Simulation summary

According to r²SCAN+rVV10, Gd2Os (Pnma) has a density of 11.69 g cm⁻³, a signed distance to the hull of all other phases (positive above) of 60 meV atom⁻¹, a cohesive energy of the solid of 5.84 eV/atom and a DOS at EF of 0.70 per eV per atom.
At the r²SCAN+rVV10 level, Sr2VO4F (P21/c) shows a density of 4.36 g cm⁻³, a signed distance to the hull of all other phases (positive above) of 12 meV atom⁻¹ and a cohesive energy of the solid of 6.02 eV/atom.
At the r²SCAN level, Cu6CrO8 (Fm-3m) shows a density of 5.11 g cm⁻³, a signed distance to the hull of all other phases (positive above) of 103 meV atom⁻¹ and a cohesive energy of the solid of 4.26 eV/atom.
According to r²SCAN, CuAg5 (P4/mmm) has a density of 10.2 g cm⁻³.
At the r²SCAN level, Sc2AsO2 (I4/mmm) shows a density of 4.31 g cm⁻³, a signed distance to the hull of all other phases (positive above) of 193 meV atom⁻¹, a cohesive energy of the solid of 6.12 eV/atom and a DOS at EF of 0.13 per eV per atom.
At the r²SCAN level, ScCu3O3 (P2/c) (ISPIN = 1) shows a density of 5.44 g cm⁻³ and a cohesive energy of the solid of 5.10 eV/atom.
At the r²SCAN+rVV10 level, glassy 82.7HfO2–12.6BaO–4.7Al2O3 (mol%) (remark: a learned potential made the glass) shows a density of 8.26 g cm⁻³.
According to r²SCAN+U, Mn2FeO5 (Cmcm) has a density of 4.63 g cm⁻³, a signed distance to the hull of all other phases (positive above) of 54 meV atom⁻¹ and a DOS at EF of 0.13 per eV per atom.
According to r²SCAN, Rb3NiO2 (P41212) has a density of 4.03 g cm⁻³, a signed distance to the hull of all other phases (positive above) of -26 meV atom⁻¹ and a cohesive energy of the solid of 3.21 eV/atom.
At the r²SCAN level, Nb5Ta2B4C4 (Immm) shows a density of 9.33 g cm⁻³, a signed distance to the hull of all other phases (positive above) of -1 meV atom⁻¹, a cohesive energy of the solid of 7.65 eV/atom and a DOS at EF of 0.19 per eV per atom.
According to r²SCAN, Ag2GeO3 (P212121) has a density of 6.49 g cm⁻³, a signed distance to the hull of all other phases (positive above) of 18 meV atom⁻¹ and a cohesive energy of the solid of 3.97 eV/atom.
At the r²SCAN level, Na4WO5 (P21/c) shows a density of 4.99 g cm⁻³, a signed distance to the hull of all other phases (positive above) of -130 meV atom⁻¹ and a cohesive energy of the solid of 4.82 eV/atom.
According to r²SCAN, Ba4Y2Cu7O14 (Cmmm) has a density of 6.13 g cm⁻³, a signed distance to the hull of all other phases (positive above) of -1 meV atom⁻¹, a cohesive energy of the solid of 5.09 eV/atom and a DOS at EF of 0.15 per eV per atom.
At the HSE06 level, NaAgI6 (P-1) shows a density of 3.973 g cm⁻³, a mean nearest-neighbor separation of 2.762 Å, an a of 4.740 Å, a lattice constant b of 7.678 Å, a c lattice constant of 10.43 Å and an average distance from the Ag site to its 4 nearest neighbors of 2.690 Å.
At the r²SCAN level, GaGeO3 (P-31m) shows a density of 5.08 g cm⁻³, a signed distance to the hull of all other phases (positive above) of 44 meV atom⁻¹ and a cohesive energy of the solid of 4.87 eV/atom.
According to r²SCAN, NiZr2Hf (P4/mmm) has a density of 9.015 g cm⁻³, a mean nearest-neighbor separation of 2.868 Å, an a of 3.201 Å, a c lattice constant of 7.543 Å and an average distance from the Ni site to its 8 nearest neighbors of 2.783 Å.
According to r²SCAN, Cu3Au-type PtCu3 has a density of 12.76 g cm⁻³, a mean nearest-neighbor separation of 2.608 Å, an a of 3.689 Å and an average distance from the Pt site to its 12 nearest neighbors of 2.608 Å. Measurements on PtCu3 (Pm-3m) find a = 3.717 Å (cubic).
At the HSE06 level, TlRhNbLi (F-43m) shows a density of 10.68 g cm⁻³, a mean nearest-neighbor separation of 2.739 Å, an a of 6.326 Å and an average distance from the Tl site to its 8 nearest neighbors of 2.739 Å.
According to r²SCAN+rVV10, glassy 29.9In2O3–19.4Al2O3–31.3SnO2–19.4ZnO (mol%) (remark: a learned potential made the glass) has a density of 5.893 g cm⁻³, a modulus of elasticity of 116.700 GPa, an average number of nearest neighbors per cation of 5.225, an average distance between bonded atoms of 2.041 Å and a ΔEf of -2.115 eV/atom.
According to r²SCAN, W4IrB4 (C2/m) has a density of 16.44 g cm⁻³, a signed distance to the hull of all other phases (positive above) of 48 meV atom⁻¹, a cohesive energy of the solid of 7.40 eV/atom and a DOS at EF of 0.38 per eV per atom.
According to r²SCAN+rVV10, In2Ca6NSe (Fm-3m) has a density of 3.36 g cm⁻³.
At the r²SCAN level, Si3As4 (P6_3/m) shows a density of 3.677 g cm⁻³, a mean nearest-neighbor separation of 2.367 Å, an a of 10.18 Å, a c lattice constant of 3.865 Å and an average distance from the As site to its 3 nearest neighbors of 2.378 Å.
At the r²SCAN level, Pd4Ca2Ge3Sb (P-4m2) shows a density of 7.09 g cm⁻³.
According to r²SCAN, melt-quenched amorphous Co67Ta20Nb13 (remark: a learned potential made the glass) has a density of 11.172 g cm⁻³, a ⟨CN⟩ of 12.395, an average distance between bonded atoms of 2.653 Å and a ΔEf of 0.041 eV/atom.
At the r²SCAN+U level, VOF (Pnma) shows a density of 4.80 g cm⁻³. Experiment gives VOF (rutile, P42/mnm) a density of 4.41 g/cm³ (X-ray density, X-ray cell).
According to r²SCAN, Ga5Hg4KSe6S6 (P1) has a density of 5.49 g cm⁻³, a signed distance to the hull of all other phases (positive above) of 34 meV atom⁻¹ and a cohesive energy of the solid of 2.91 eV/atom.
At the r²SCAN level, SiAs4O12 (P2_1/c) shows a density of 5.06 g cm⁻³, a signed distance to the hull of all other phases (positive above) of 142 meV atom⁻¹ and a cohesive energy of the solid of 4.34 eV/atom.
According to r²SCAN, V4C2GaSn (P-6m2) has a density of 6.888 g cm⁻³, a mean nearest-neighbor separation of 2.215 Å, an a of 3.004 Å, a c lattice constant of 12.84 Å and an average distance from the Ga site to its 6 nearest neighbors of 2.692 Å.
According to r²SCAN, Zn2La2Ge (C2/m) has a density of 6.32 g cm⁻³.
According to r²SCAN+rVV10, glassy 58.2Al2O3–23.6Na2O–18.2SiO2 (mol%) (remark: a learned potential made the glass) has a density of 2.755 g cm⁻³, a modulus of elasticity of 95.492 GPa, an average number of nearest neighbors per cation of 4.573, an average distance between bonded atoms of 1.983 Å and a ΔEf of -2.997 eV/atom.
According to r²SCAN, Mo2SrO5 (Pmmm) has a density of 5.15 g cm⁻³, a signed distance to the hull of all other phases (positive above) of 305 meV atom⁻¹, a cohesive energy of the solid of 5.61 eV/atom and a DOS at EF of 0.34 per eV per atom.
According to r²SCAN+rVV10, glassy Hf0.34Al0.31Si0.29La0.06O1.483N0.222 (remark: a learned potential made the glass) has a density of 5.518 g cm⁻³, a modulus of elasticity of 131.367 GPa, an average number of nearest neighbors per cation of 5.104, an average distance between bonded atoms of 1.968 Å and a ΔEf of -3.071 eV/atom.